r2SCAN predicts that Y₆SiSe₃S₂ [C2/m] has a C11 of 148 GPa, a C12 of 42.3 GPa, a C13 of 57.9 GPa, a C22 of 147 GPa, a C23 of 58.4 GPa and a C33 of 131 GPa.
HSE06 predicts that In₄GeS₃(100) [I4/mmm] (5.6-Å-thick slab) (remark: doubtful) has an electron work function of 4.45 eV.
PBEsol predicts that palladium indium fluoride (PdInF₆) [P1̄] (-2.4% [100] uniaxial strain) has a strain energy of 1.139 meV atom⁻¹ and a uniaxial stress (+ tensile, − compressive) of -0.488 GPa.
r2SCAN gives a neutral Mn antisite on the Hf site (14-fold site) in hafnium manganese arsenide (Hf₆MnAs₂) [P31m] (27-atom cell, chemical potentials of the pure elements) (remark: doubtful: it includes the strain energy of another functional's geometry) an E_f of 1.37 eV.
r2SCAN gives TiYAsO [P4/nmm] a net spin moment of 0.00 μ_B/atom.
DD-RSH-CAM predicts that interstitial H in HoMoB4 [Pbam] (remark: 4f levels left out) has an ε(0/+) − Ev of 0.37 eV and an Ec − ε(0/+) of 0.00 eV.
HSE06 gives magnesium aluminum selenide (MgAl₂Se₄) [I4̄] a computed band-gap energy of 3.78 eV.
r2SCAN predicts that In4GaP3As2 [R3m] has a heat of formation of -0.37 eV/atom.